Computed values

Ca2Pt2Ge in Fdd2
functional: DFT-r2SCAN
lightness (L*): 78
CIELAB a*: -1
CIELAB b*: 6
chroma in the CIE L*a*b* colour space: 6

Li2BaTe2 in I4/mmm, (103)-oriented surface
functional: DFT-r2SCAN
surface ionization potential (IP): 4.53 eV